First-principles data

[DFT (PBEsol)] Fe6CN2 (P-31m): atomic volume = 9 Å^3/atom
[r²SCAN+rVV10] RbAg2IrBr8 (P-1): atomic volume = 29 Å^3/atom